{"formula": "CuOSc", "sg": "P4/nmm, #129", "xc": "r2SCAN meta-GGA", "heat of formation [eV atom⁻¹]": -1.93}
{"formula": "CoCr4GaS8", "sg": "F-43m, #216", "case": "bismuth at the sulfur position (next to 1 Co and 3 Cr), 1 in every 32 substituted", "xc": "MACE-MPA-0 (machine-learned potential)", "substitution energy E_sub [eV]": 2.72}
{"formula": "amorphous Si41Al38Ca21 oxynitride with 50% N", "xc": "r²SCAN+rVV10", "remark": "a learned potential made the glass", "average Born effective charge of Al [e]": 2.69, "average Born effective charge of Ca [e]": 2.42, "average Born effective charge of N [e]": -2.33, "average Born effective charge of O [e]": -2.01, "average Born effective charge of Si [e]": 3.05}
{"formula": "HfIrZn(010) slab", "sg": "Cmcm, #63", "xc": "r2SCAN meta-GGA", "work function [eV]": 4.28}
{"formula": "C20H8CoN6S8", "sg": "P-1, #2", "xc": "r²SCAN+rVV10", "electron effective mass at 10° from the b axis [mₑ]": 6.4, "me* (14° from [10−1]) [mₑ]": 14, "me* (25° from [1−11]) [mₑ]": 41}
{"formula": "Ga4Pd3PtY2", "sg": "P-4m2, #115", "xc": "r2SCAN meta-GGA", "lightness (L*)": 80, "a* value": 4, "CIELAB b*": 12, "C*ab": 13}
{"formula": "low quartz (O2Si)", "case": "sulfur at the oxygen position next to germanium at the silicon position", "xc": "HSE06 hybrid DFT", "remark": "the host may rearrange around Ge_Si–S_O(-2)", "double acceptor level (-/2-) above Ev [eV]": 6.90, "double acceptor level (-/2-) below Ec [eV]": 0.89}
{"formula": "FeGeO6Sb", "sg": "P-31c, #163", "xc": "r²SCAN+U", "Sb-site Vzz [×10²¹ V/m²]": 5.67, "EFG asymmetry parameter η at the Sb site": 0.00, "Sb quadrupolar coupling magnitude [MHz]": 74.5, "Sb NQR frequency ν_NQR (highest line) [MHz]": 22.3, "O-site Vzz [×10²¹ V/m²]": -11.2, "EFG asymmetry parameter η at the O site": 0.12}
{"formula": "Au2MgS4", "sg": "I41/a, #88", "xc": "DFT (PBEsol)", "lowest optical-branch frequency at the BZ center (negative for an imaginary mode) [cm⁻¹]": 62.34}
{"formula": "Ba4SrInGa5", "sg": "P-6m2", "xc": "r2SCAN meta-GGA", "shear elastic modulus [GPa]": 19.9, "modulus of elasticity in tension [GPa]": 47.8, "Poisson ratio (ν)": 0.20, "theoretical density [g cm⁻³]": 5.31, "inverse volume compressibility [GPa]": 26.6, "universal anisotropy index (5G_V/GR + KV/KR − 6)": 0.16}
{"formula": "KNiH9C2O10", "sg": "P-1, #2", "xc": "r²SCAN+U", "C45 [GPa]": 1.2, "C46 [GPa]": 9.2, "C56 [GPa]": -0.6}
{"formula": "Mn2NpSi2", "sg": "I4/mmm, #139", "xc": "r2SCAN meta-GGA", "incompressibility [GPa]": 86}